{"formula": "silver tetrachloroaurate", "sg": "I4/mcm", "xc": "DFT (PBE)", "cell volume V (Z = 4) [Å³]": 594.5}
{"formula": "VTaSi2", "sg": "Immm", "xc": "DFT (PBEsol)", "cell volume V [Å³]": 112.3, "number of formula units Z": 2, "volume per atom [Å³]": 14.04}
{"formula": "Sn4S5TeSe2", "sg": "Cm", "xc": "DFT (PBEsol)", "cell volume V [Å³]": 602.4, "number of formula units Z": 2, "volume per atom [Å³]": 25.10}
{"formula": "CaAgSeCl", "sg": "R3̄m", "xc": "r²SCAN+rVV10", "cell volume V (hexagonal axes) [Å³]": 581.3, "number of formula units Z": 6, "volume per atom [Å³]": 24.22}
{"formula": "BaPb2F6", "sg": "P31c", "xc": "HSEsol", "cell volume V (Z = 2) [Å³]": 289.8, "volume per atom [Å³]": 16.10}
{"formula": "Fe₄Co₂Al₃Si₃", "sg": "Imm2", "xc": "HSE12s", "cell volume V (Z = 2) [Å³]": 247.9}
{"formula": "Sc₂SF₂", "sg": "P3̄m1", "xc": "DFT (PBEsol)", "cell volume V [Å³]": 68.30, "number of atoms in the cell": 5, "volume per atom [Å³]": 13.66}
{"formula": "CsCl-type iron monoaluminide", "xc": "B3LYP", "cell volume V (Z = 1) [Å³]": 27.16}
{"formula": "SrCa₃Au₂P₂", "sg": "Cm", "xc": "DFT (PBEsol)", "remark": "doubtful: it relaxed to a cell whose proportions differ from the given one's by over 8%", "cell volume V (16 atoms) [Å³]": 429.8, "volume per atom [Å³]": 26.86}
{"formula": "Ti₂MoWFe₈", "sg": "P3m1", "xc": "DFT (PBEsol)", "remark": "doubtful", "cell volume V [Å³]": 140.9, "number of formula units Z": 1}
{"formula": "β-tungsten monoboride", "sg": "Cmcm", "xc": "optB86b-vdW", "cell volume V [Å³]": 83.28, "number of formula units Z": 4}
{"formula": "Zn₃AsBr₃", "sg": "Pm", "xc": "r²SCAN+D3(BJ)", "cell volume V (7 atoms) [Å³]": 187.0}
{"formula": "BaLaMnF7", "sg": "Pc", "xc": "r²SCAN+U", "cell volume V [Å³]": 584.0, "number of atoms in the cell": 40, "volume per atom [Å³]": 14.60}
{"formula": "Li₅Ga₄", "sg": "P3̄m1", "xc": "r2SCAN meta-GGA", "cell volume V (9 atoms) [Å³]": 133.0}
{"formula": "NaCl-type indium(III) antimonide", "xc": "DFT (PBEsol)", "cell volume V [Å³]": 220.2, "number of atoms in the cell": 8, "volume per atom [Å³]": 27.53}
{"formula": "C15 HfW2", "sg": "Fd-3m", "xc": "DFT (PBEsol)", "cell volume V (Z = 8) [Å³]": 429.1}
{"formula": "RbCsCd2As2", "sg": "P-3m1", "xc": "DFT (PBEsol)", "cell volume V (6 atoms) [Å³]": 196.7, "volume per atom [Å³]": 32.79}
{"formula": "Co₂AuO₄H", "sg": "R3̄m", "xc": "r²SCAN+U", "cell volume V (hexagonal axes, Z = 3) [Å³]": 222.7, "volume per atom [Å³]": 9.280}
{"formula": "Ti3Ta", "sg": "Fm-3m", "xc": "r2SCAN meta-GGA", "cell volume V (16 atoms) [Å³]": 278.7}
{"formula": "RbTlCa6Nb16O32", "sg": "P2", "xc": "r2SCAN meta-GGA", "cell volume V (56 atoms) [Å³]": 742.0}
{"formula": "rutile TiO2", "sg": "P42/mnm", "xc": "DFT-LDA", "cell volume V [Å³]": 60.53, "number of formula units Z": 2}
{"formula": "TaHf₃C₄", "sg": "Pm3̄m", "xc": "r²SCAN-L", "cell volume V [Å³]": 96.76, "number of atoms in the cell": 8}
{"formula": "Hg₂ZnTe₃", "sg": "P3m1", "xc": "DFT-LDA", "cell volume V (Z = 1) [Å³]": 185.7}
{"formula": "TaV₁₄W", "sg": "Cmmm", "xc": "r2SCAN meta-GGA", "cell volume V (Z = 2) [Å³]": 443.5}